Calculated properties

PBE+D3(BJ) run on Cd₂SSe (P-4m2, No. 115) (remark: doubtful: it includes the strain energy of another functional's geometry) finished: ΔE_mix vs. F-43m CdS and F-43m CdSe = 5.245 meV atom⁻¹